{"formula": "TiRe3S4Se4", "sg": "P3m1", "xc": "r2SCAN+D3(BJ)", "D(E) averaged from about 0.4 eV below to about 0.4 eV above EF [states/eV per atom]": 0.732}
{"formula": "Ba-Zn-Hg-In compound Ba6Zn2HgIn3", "sg": "Immm", "case": "strained +4.5% in shear between [010] and [100]", "xc": "r2SCAN+SOC", "D(E) averaged from about 0.4 eV below to about 0.4 eV above EF [states/eV per atom]": 0.745}
{"formula": "beta-Cu2As2O7", "case": "+0.8% uniaxial strain parallel to [001]", "xc": "DFT-LDA", "remark": "doubtful: the run may have ended in a false, metastable or unconverged electronic or spin state", "D(E) averaged from about 0.4 eV below to about 0.4 eV above EF [states/eV per atom]": 0.396, "largest local spin magnetic moment μ_spin [μ_B]": 0.001}
{"formula": "Pt5SiBi", "sg": "P4/mmm", "xc": "r2SCAN meta-GGA", "remark": "doubtful: the average over energy may be far from the value at the Fermi level itself, and can even change the other way", "D(E) averaged from about 0.4 eV below to about 0.4 eV above EF [states/eV per atom]": 0.420}
{"formula": "La2Pt3NiAl4", "sg": "P-4m2", "case": "neutral Pt interstitial, 30-atom cell", "xc": "r2SCAN+rVV10", "D(E) averaged from about 0.4 eV below to about 0.4 eV above EF [states/eV per atom]": 0.624}
{"formula": "hafnium zirconium titanium telluride (HfZr2TiTe8)", "sg": "P2/m", "case": "antimony-for-tellurium substitution (next to 1 Ti and 2 Zr), sublattice concentration 1/16", "xc": "OFR2", "D(E) averaged from about 0.4 eV below to about 0.4 eV above EF [states/eV per atom]": 0.333}
{"formula": "Mn-Co-Fe compound MnCoFe2", "sg": "P4/mmm", "case": "(1+1) SL", "xc": "r2SCAN meta-GGA", "D(E) averaged from about 0.4 eV below to about 0.4 eV above EF [states/eV per atom]": 0.583, "degree of spin polarisation around EF [%]": 37.77, "largest local spin magnetic moment μ_spin [μ_B]": 2.719}
{"formula": "Sc5P4O", "sg": "I4", "case": "tantalum-for-scandium substitution (13-fold site), 20% Ta doping", "xc": "HSE06 hybrid DFT", "D(E) averaged from about 0.4 eV below to about 0.4 eV above EF [states/eV per atom]": 0.321}
{"formula": "MnCu4ZnInGa", "sg": "P4/mmm", "case": "(1+1) SL", "xc": "r2SCAN meta-GGA", "D(E) averaged from about 0.4 eV below to about 0.4 eV above EF [states/eV per atom]": 0.302, "degree of spin polarisation around EF [%]": -19.23, "largest local spin magnetic moment μ_spin [μ_B]": 3.805}
{"formula": "Zr-Mn-Ga-Pb compound ZrMn6GaPb5", "sg": "P-6m2", "xc": "optB88-vdW", "remark": "not the ground state", "D(E) averaged from about 0.4 eV below to about 0.4 eV above EF [states/eV per atom]": 0.996, "degree of spin polarisation around EF [%]": -26.50, "largest local spin magnetic moment μ_spin [μ_B]": 3.165}
{"formula": "Ti-Nb-Co compound TiNbCo6", "sg": "P-6m2", "case": "neutral niobium on the cobalt site (site 1 of 2), simulation box of 24 atoms", "xc": "DFT (PBEsol)", "remark": "doubtful: the average over energy may be far from the value at the Fermi level itself, and can even change the other way", "D(E) averaged from about 0.4 eV below to about 0.4 eV above EF [states/eV per atom]": 1.091}
{"formula": "Ta-W-Cr compound Ta3WCr8", "sg": "P3m1", "xc": "r2SCAN+SOC", "D(E) averaged from about 0.4 eV below to about 0.4 eV above EF [states/eV per atom]": 0.996}
{"formula": "PdAl2", "sg": "Fm-3m", "xc": "TASK", "D(E) averaged from about 0.4 eV below to about 0.4 eV above EF [states/eV per atom]": 0.346}
{"formula": "HfZr5C3N3", "sg": "Cm", "xc": "DFT-LDA", "D(E) averaged from about 0.4 eV below to about 0.4 eV above EF [states/eV per atom]": 0.304}
{"formula": "Zr4SnS8", "sg": "R-3m", "case": "Ta substituting for Zr (site 1 of 2), 1 in 8", "xc": "r2SCAN+SOC", "D(E) averaged from about 0.4 eV below to about 0.4 eV above EF [states/eV per atom]": 0.407}
{"formula": "Ruddlesden–Popper Sr3V2O7", "xc": "DFT (PBEsol)", "D(E) averaged from about 0.4 eV below to about 0.4 eV above EF [states/eV per atom]": 0.301, "degree of spin polarisation around EF [%]": 1.96, "largest local spin magnetic moment μ_spin [μ_B]": 0.044}
{"formula": "Mg-Ga-Pb compound Mg4GaPb", "sg": "Fd-3m", "xc": "r2SCAN meta-GGA", "D(E) averaged from about 0.4 eV below to about 0.4 eV above EF [states/eV per atom]": 0.345, "E − E(P4/mmm ordering) [meV/atom]": -1.231}
{"formula": "Np-Ir compound NpIr2", "sg": "R-3m", "xc": "DFT-LDA", "D(E) averaged from about 0.4 eV below to about 0.4 eV above EF [states/eV per atom]": 2.144, "largest local spin magnetic moment μ_spin [μ_B]": 2.888, "experimental value": "NpIr2 (cubic Laves phase (MgCu2 type), Fd-3m): ordered moment 0.6 μB (for Np, neutron diffraction or Mössbauer)"}
{"formula": "TaNbCo4Al6", "sg": "I4/mmm", "case": "on the lattice of TaNbRh4Al6", "xc": "r2SCAN+rVV10", "D(E) averaged from about 0.4 eV below to about 0.4 eV above EF [states/eV per atom]": 0.472, "degree of spin polarisation around EF [%]": 7.80, "largest local spin magnetic moment μ_spin [μ_B]": 0.783}
{"formula": "Ti2Cl3I3", "sg": "Amm2", "case": "neutral xenon at an interstitial site, simulation box of 32 atoms", "xc": "rVV10", "D(E) averaged from about 0.4 eV below to about 0.4 eV above EF [states/eV per atom]": 0.855, "degree of spin polarisation around EF [%]": 8.10, "total spin magnetic moment of the cell [μ_B]": 0.620, "largest local spin magnetic moment μ_spin [μ_B]": 0.092}
{"formula": "Mo-Pt-Pd-Ni compound MoPtPdNi", "sg": "P4mm", "xc": "HSE06 hybrid DFT", "D(E) averaged from about 0.4 eV below to about 0.4 eV above EF [states/eV per atom]": 0.539}
{"formula": "tantalum zirconium tin oxide (TaZr3SnO10)", "sg": "R3m", "xc": "DFT (PBEsol)", "D(E) averaged from about 0.4 eV below to about 0.4 eV above EF [states/eV per atom]": 0.137}
{"formula": "WHfMo2S8", "sg": "P-6m2", "xc": "HSEsol+SOC", "D(E) averaged from about 0.4 eV below to about 0.4 eV above EF [states/eV per atom]": 0.080}
{"formula": "Rh2Co", "sg": "C2/m", "xc": "DFT-LDA", "D(E) averaged from about 0.4 eV below to about 0.4 eV above EF [states/eV per atom]": 1.542, "degree of spin polarisation around EF [%]": 4.57, "largest local spin magnetic moment μ_spin [μ_B]": 1.643}